First-principles data

r2SCAN meta-GGA gives YRhCu4 (Cmmm) a Fermi-level DOS projected onto Y 4d orbitals (per eV per Y atom) of 0.43, a Fermi-level DOS projected onto Rh 4d orbitals (per eV per Rh atom) of 0.39 and a Fermi-level DOS projected onto Cu 3d orbitals (per eV per Cu atom) of 0.079.
r2SCAN meta-GGA gives the (101) surface of AgAsS (Pnma) (ending in S over Ag, from the bulk band edges) an E_vac − E_VBM of 4.7 eV.